Simulation summary

compound	space group	theory	result
gamma-KNO₃	-	DFT-r2SCAN	longitudinal e_max 0.29 C/m2; maximum longitudinal piezoelectric strain coefficient 26.0 pC/N; maximum shear piezoelectric coefficient d 27.2 pC/N; magnitude of dh 17.9 pC/N; highest longitudinal piezoelectric coefficient g 637 mV m/N; largest squared thickness coupling factor 14.1 %
orthorhombic Bi₂MgCaSr	Cmc2₁	r²SCAN+rVV10 and r²SCAN	longitudinal e_max 0.35 C/m2; maximum longitudinal piezoelectric strain coefficient 9.3 pC/N; maximum shear piezoelectric coefficient d 18.0 pC/N; magnitude of dh 1.5 pC/N; highest longitudinal piezoelectric coefficient g 47.5 mV m/N; largest squared thickness coupling factor 1.4 %
orthorhombic VZn₂N₃	Cmc2₁	DFT-r2SCAN	longitudinal e_max 0.51 C/m2; maximum longitudinal piezoelectric strain coefficient 3.7 pC/N; maximum shear piezoelectric coefficient d 5.5 pC/N; magnitude of dh 0.8 pC/N; highest longitudinal piezoelectric coefficient g 23.8 mV m/N; largest squared thickness coupling factor 0.6 %
InGeMoO6	P42nm	r²SCAN+U and HSE06	longitudinal e_max 0.51 C/m2; maximum longitudinal piezoelectric strain coefficient 2.6 pC/N; maximum shear piezoelectric coefficient d 7.1 pC/N; magnitude of dh 0.6 pC/N; highest longitudinal piezoelectric coefficient g 9.8 mV m/N; largest squared thickness coupling factor 0.4 %
orthorhombic MgSr₂AsP	Cmc2₁	r²SCAN+rVV10 and r²SCAN	longitudinal e_max 0.36 C/m2; maximum longitudinal piezoelectric strain coefficient 7.4 pC/N; maximum shear piezoelectric coefficient d 15.0 pC/N; magnitude of dh 0.7 pC/N; highest longitudinal piezoelectric coefficient g 59.3 mV m/N; largest squared thickness coupling factor 1.3 %
monoclinic ScYSi₂O₇	C2	DFT-r2SCAN	longitudinal e_max 0.80 C/m2; maximum longitudinal piezoelectric strain coefficient 6.3 pC/N; maximum shear piezoelectric coefficient d 13.5 pC/N; magnitude of dh 2.2 pC/N; highest longitudinal piezoelectric coefficient g 69.2 mV m/N; largest squared thickness coupling factor 3.3 %
Sr4Zr4O11	Pm	DFT-r2SCAN	longitudinal e_max 1.68 C/m2; maximum longitudinal piezoelectric strain coefficient 7.2 pC/N; maximum shear piezoelectric coefficient d 10.0 pC/N; magnitude of dh 4.3 pC/N; highest longitudinal piezoelectric coefficient g 18.2 mV m/N; largest squared thickness coupling factor 2.7 %
orthorhombic ordered In₀.₅Al₀.₅N	Pmc2₁	DFT-r2SCAN	longitudinal e_max 1.17 C/m2; maximum longitudinal piezoelectric strain coefficient 5.2 pC/N; maximum shear piezoelectric coefficient d 7.5 pC/N; magnitude of dh 0.1 pC/N; highest longitudinal piezoelectric coefficient g 49.1 mV m/N; largest squared thickness coupling factor 4.1 %
monoclinic Sn₂ZnSe₄	C2	r²SCAN+rVV10 and r²SCAN	longitudinal e_max 0.30 C/m2; maximum longitudinal piezoelectric strain coefficient 25.4 pC/N; maximum shear piezoelectric coefficient d 30.7 pC/N; magnitude of dh 9.0 pC/N; highest longitudinal piezoelectric coefficient g 223 mV m/N; largest squared thickness coupling factor 2.9 %
orthorhombic Ta₂MgS₄	Imm2	DFT-r2SCAN	longitudinal e_max 0.15 C/m2; maximum longitudinal piezoelectric strain coefficient 3.5 pC/N; maximum shear piezoelectric coefficient d 9.0 pC/N; magnitude of dh 0.8 pC/N; highest longitudinal piezoelectric coefficient g 31.1 mV m/N; largest squared thickness coupling factor 0.1 %
KVO(PO4)	P212121	r²SCAN+U and HSE06	longitudinal e_max 0.10 C/m2; maximum longitudinal piezoelectric strain coefficient 2.1 pC/N; maximum shear piezoelectric coefficient d 4.3 pC/N; magnitude of dh 0.0 pC/N; highest longitudinal piezoelectric coefficient g 43.1 mV m/N; largest squared thickness coupling factor 0.3 %
YTa7O19	P-6c2	DFT-r2SCAN	longitudinal e_max 0.08 C/m2; maximum longitudinal piezoelectric strain coefficient 1.7 pC/N; maximum shear piezoelectric coefficient d 3.3 pC/N; magnitude of dh 0.0 pC/N; highest longitudinal piezoelectric coefficient g 6.1 mV m/N; largest squared thickness coupling factor 0.0 %
triclinic GeTeSe	P1	r²SCAN+rVV10 and r²SCAN	longitudinal e_max 0.57 C/m2; maximum longitudinal piezoelectric strain coefficient 23.0 pC/N; maximum shear piezoelectric coefficient d 37.6 pC/N; magnitude of dh 28.7 pC/N; highest longitudinal piezoelectric coefficient g 195 mV m/N; largest squared thickness coupling factor 12.4 %
Ba4CaMn2MoO12	R3m	r²SCAN+U and HSE06	longitudinal e_max 1.24 C/m2; maximum longitudinal piezoelectric strain coefficient 6.9 pC/N; magnitude of dh 7.7 pC/N; largest squared thickness coupling factor 3.8 %; largest squared electromechanical coupling factor for thickness-shear vibration 1.0 %
rhombohedral NiKP₃O₉	R3	r²SCAN+U and HSE06	longitudinal e_max 0.13 C/m2; maximum longitudinal piezoelectric strain coefficient 1.8 pC/N; maximum shear piezoelectric coefficient d 3.2 pC/N; magnitude of dh 1.5 pC/N; highest longitudinal piezoelectric coefficient g 43.2 mV m/N; largest squared thickness coupling factor 0.4 %
orthorhombic InBiBa₂Se₅	Cmc2₁	r²SCAN+rVV10 and r²SCAN	longitudinal e_max 0.26 C/m2; maximum longitudinal piezoelectric strain coefficient 6.4 pC/N; maximum shear piezoelectric coefficient d 13.7 pC/N; magnitude of dh 3.9 pC/N; highest longitudinal piezoelectric coefficient g 45.2 mV m/N; largest squared thickness coupling factor 0.7 %